Calculated properties

Formula, Symmetry, Functional, Average volume of hafnium atoms by Bader partitioning [Å3], Average volume of niobium atoms by Bader partitioning [Å3], Average volume of carbon atoms by Bader partitioning [Å3]
trigonal Hf2NbC3, "P-3m1, no. 164", DFT-r2SCAN, 10.9, 11.2, 13.1